Calculated properties

* koutekite (Cu5As2): r2SCAN+rVV10 magnetic moment per formula unit 0.00 μB
* Cr2Rb3F9 (space group P6_3/mmc, no. 194): PBE+U total spin moment 0.00 μB/formula unit
* DyOBr (space group P4/nmm, no. 129): DFT-r2SCAN (remark: 4f moments left out) magnetic moment 0.00 μB per formula unit
* anti-Ruddlesden–Popper Ca4As2O (space group I4/mmm, no. 139): DFT-r2SCAN total magnetic moment per formula unit 0.00 μB